{"compound": "Ca4Pd", "space_group": "Pm-3m", "method": "HISS", "lowest q = 0 optical phonon frequency ν_opt (minus sign if imaginary) [1/cm]": 56.08}
{"compound": "MnCo4In3", "space_group": "R-3m", "system": "+0.5% biaxial strain in the (0001) plane", "method": "PET-OMat-S (machine-learned potential)", "mean atomic volume [Å^3/atom]": 14.5}
{"compound": "RuPdCuGe", "space_group": "F-43m", "method": "r²SCAN", "imaginary part of the interband dielectric function at 3 eV": 14, "imaginary part of the interband dielectric function at 5 eV": 6.9}
{"compound": "Sr2ZnAl3", "space_group": "Cm", "method": "r²SCAN", "V_zz at the Zn nucleus [×10²¹ V/m²]": 2.31, "(V_xx − V_yy)/V_zz at the Zn site": 0.26, "magnitude of C_Q(Zn) [MHz]": 6.83, "highest zero-field quadrupole resonance frequency of the Zn nuclei [MHz]": 2.02}
{"compound": "BaMgMnF7", "space_group": "P21/c", "method": "HSE", "calculated minimum direct band gap [eV]": 3.63}
{"compound": "Bi12SnO20", "space_group": "I23", "system": "Pb-on-Bi substitution (Pb_Bi), defect formation energy minimized over growth conditions", "method": "r2SCAN with HSE06 band edges", "formation energy at the VBM for charge state 0 [eV]": 1.22, "formation energy at the VBM for charge state -1 [eV]": 2.10}
{"compound": "CaMn3Sn4O12", "space_group": "Im-3", "method": "r2SCAN+U", "CBM effective mass [m_0]": 0.30}
{"compound": "U2Fe12P7", "space_group": "P-6", "method": "r²SCAN", "total spin moment (SOC included) [μB per formula unit]": 3.04}
{"compound": "Pd3V2S8", "space_group": "P-3m1", "method": "r2SCAN+rVV10 and r2SCAN", "electron Fröhlich coupling constant": 0.111, "polaron binding energy E_pol (electron) [meV]": 3.7, "effective mass of the electron polaron [m_0]": 0.93, "hole–LO-phonon Fröhlich coupling α_h": 0.130, "polaronic binding energy of a hole [meV]": 4.3, "effective mass of the hole polaron [m_0]": 1.2}
{"compound": "AgSbOSe", "space_group": "P4/nmm", "method": "r²SCAN", "V_zz at the O nucleus [×10²¹ V/m²]": -1.90, "(V_xx − V_yy)/V_zz at the O site": 0.00, "magnitude of C_Q(O) [MHz]": 1.18, "highest zero-field quadrupole resonance frequency of the O nuclei [MHz]": 0.353, "V_zz at the Se nucleus [×10²¹ V/m²]": 12.1, "(V_xx − V_yy)/V_zz at the Se site": 0.00}
{"compound": "CdGaON", "space_group": "Pca21", "method": "r2SCAN+rVV10", "density [g/cm3]": 6.62, "energy relative to the most stable decomposition products [meV/atom]": 49, "cohesive energy E_c [eV atom⁻¹]": 3.98}
{"compound": "BaP4Te2", "space_group": "Pnma", "system": "N-on-P substitution (N_P), position 8d, fractional coordinates 0.07, 0.01, 0.46, growth limit with the lowest E_form for this defect", "method": "r2SCAN+rVV10 with HSE06 band edges", "remark": "further charges may be stable", "formation energy at the VBM for charge state +1 [eV]": 1.66, "formation energy at the VBM for charge state 0 [eV]": 1.68, "formation energy at the VBM for charge state -1 [eV]": 3.15, "formation energy at the VBM for charge state -2 [eV]": 4.49}
{"compound": "CaAg3Al2", "space_group": "Cmmm", "method": "r²SCAN", "shear modulus [GPa]": 41.4, "elastic modulus [GPa]": 106, "Poisson's ratio σ": 0.28, "density [g/cm3]": 5.92, "hydrostatic bulk modulus [GPa]": 79.1, "elastic anisotropy (universal index)": 0.19}
{"compound": "C28H29ClCuN3O4", "space_group": "P1", "method": "r²SCAN", "electronic band gap at the r2SCAN level without SOC [eV]": 2.35}
{"compound": "Y6TeSe3S2", "space_group": "C2/m", "method": "r²SCAN", "lightness in the CIE L*a*b* color space": 78, "CIELAB a*": 0.00, "b* coordinate in CIELAB colour space": 34, "CIELAB chroma": 34}
{"compound": "La3Ge4Si2", "space_group": "C2/m", "method": "r²SCAN", "remark": "elastically unstable", "density [g/cm3]": 6.04}
{"compound": "Cd4Au4InSn3", "space_group": "P-43m", "method": "r²SCAN", "density of states within about 0.4 eV of the Fermi energy [states/eV per atom]": 0.332}
{"compound": "1L WSi2N4/AuAl2(111) interface", "method": "r2SCAN+rVV10", "W_ad (unrelaxed) [J/m^2]": 0.316, "monolayer–substrate separation [Å]": 3.30, "WF of the contact [eV]": 4.35, "change in vacuum level upon adsorption of the 2D material [eV]": -0.500}
{"compound": "Co8Ir", "space_group": "I4/mmm", "method": "r²SCAN", "density [g/cm3]": 10.77, "cohesive energy E_c [eV atom⁻¹]": 4.98, "electronic density of states at the Fermi level N(E_F) [per eV per atom]": 0.71}
{"compound": "Ba10Bi3Sb3", "space_group": "P-62m", "method": "r2SCAN+rVV10", "Bader volume averaged over Ba sites [Å3]": 33.5, "Bader volume averaged over Bi sites [Å3]": 57.1, "Bader volume averaged over Sb sites [Å3]": 56.0}
{"compound": "Y2Rh9B6", "space_group": "P6/mmm", "method": "r²SCAN", "nearest-neighbour Rh–B distance [Å]": 2.13, "nearest-neighbour Y–Rh distance [Å]": 3.00}
{"compound": "GdOH", "space_group": "R-3m", "method": "r²SCAN", "CBM effective mass [m_0]": 0.71}
{"compound": "NbCuSi", "space_group": "Pnma", "method": "r²SCAN", "imaginary part of the interband dielectric function at 0.5 eV": 75, "imaginary part of the interband dielectric function at 0.75 eV": 47, "imaginary part of the interband dielectric function at 1 eV": 33, "imaginary part of the interband dielectric function at 1.25 eV": 28, "imaginary part of the interband dielectric function at 1.5 eV": 22, "imaginary part of the interband dielectric function at 2 eV": 20}
{"compound": "ScAg2In", "space_group": "Fm-3m", "method": "r²SCAN", "superconducting Tc (mu* = 0.10) [K]": 0.12, "superconducting Tc (mu* = 0.16) [K]": 0.00}
{"compound": "Ta8Ni23", "space_group": "P4/mmm", "system": "ISPIN = 1", "method": "r²SCAN", "mean atomic volume [Å^3/atom]": 12.3}
{"compound": "V4PtAu5N2", "space_group": "P-6m2", "method": "r²SCAN", "formation enthalpy [eV atom⁻¹]": -0.58}
{"compound": "EuCrGeO5", "space_group": "Pbam", "method": "r2SCAN+U", "n(Ge 4s) per atom summed over filled states": 0.6, "occupied Ge 4s band center relative to the valence band maximum [eV]": -8.39, "n(Ge 4p) per atom summed over filled states": 1.0, "occupied Ge 4p band center relative to the valence band maximum [eV]": -5.40, "n(O 2p) per atom summed over filled states": 4.9, "occupied O 2p band center relative to the valence band maximum [eV]": -3.49}
{"compound": "ZnCoPdO4", "space_group": "Imma", "method": "r2SCAN+U", "C11 [GPa]": 234, "C12 [GPa]": 105, "C13 [GPa]": 139, "C22 [GPa]": 302, "C23 [GPa]": 146, "C33 [GPa]": 227}
{"compound": "La6MoO12", "space_group": "R-3", "system": "neutral O vacancy defect (Vac_O), at (0.04, 0.18, 0.89), Wyckoff 18f, μ_O at the O-rich limit", "method": "r²SCAN", "formation enthalpy [eV]": 4.62}
{"compound": "α-Ta2C", "method": "HSE06 with spin–orbit coupling", "undoped electrical conductivity over relaxation time at room temperature [×10¹⁸ per Ω m s]": 140, "undoped electrical conductivity over relaxation time at 600 K [×10¹⁸ per Ω m s]": 150, "undoped electrical conductivity over relaxation time at 900 K [×10¹⁸ per Ω m s]": 160}
{"compound": "CdS", "space_group": "P63mc", "system": "holes", "method": "r2SCAN with spin–orbit coupling", "thermopower at 900 K for a doping level of 1e+18 cm⁻³ [μV K⁻¹]": 733, "thermopower at 900 K for a doping level of 1e+19 cm⁻³ [μV K⁻¹]": 534, "thermopower at 900 K for a doping level of 1e+20 cm⁻³ [μV K⁻¹]": 338, "thermopower at 900 K for a doping level of 1e+21 cm⁻³ [μV K⁻¹]": 157}
{"compound": "BaAs2", "space_group": "Pc", "system": "electrons as charge carriers", "method": "r2SCAN with spin–orbit coupling", "remark": "The undoped crystal's own electrons and holes change the coefficient by 10 μV/K or more up to 10¹⁸ per cm³ at 600 K and up to 10¹⁹ at 900 K, and the second set's often at heavier doping and lower temperature too. Those values hang on the gap, and on giving electrons and holes the same relaxation time. r2SCAN usually makes a gap too narrow. HSE06 gives these bands a gap of 0.82 eV", "thermopower at 600 K for a doping level of 1e+18 cm⁻³ [μV K⁻¹]": -342, "thermopower at 600 K for a doping level of 1e+19 cm⁻³ [μV K⁻¹]": -354, "thermopower at 600 K for a doping level of 1e+20 cm⁻³ [μV K⁻¹]": -180, "thermopower at 600 K for a doping level of 1e+21 cm⁻³ [μV K⁻¹]": -86}